Calculations on a carbon-for-oxygen substitution in scheelite-type calcium molybdate with r²SCAN with HSE06 band edges (remark: further charges may be stable) yield a (0/-) acceptor level above the valence band of 3.57 eV, a (0/-) acceptor level below the conduction band of 1.31 eV, a (-/2-) double acceptor level above the valence band of 3.72 eV and a (-/2-) double acceptor level below the conduction band of 1.16 eV.